Simulation summary

Crystal, Space group, Functional, Spontaneous polarization [μC cm⁻²]
Ag2ZnI4 (silver zinc iodide), Pmn2_1, "r2SCAN, at 0 K, by one route", 23.1
NbI2Cl3, P2_1, "r2SCAN+rVV10, at 0 K, by one route", 29.8
K5Ti3O6F5, P2_1, "r2SCAN+rVV10, at 0 K, by one route", 21.7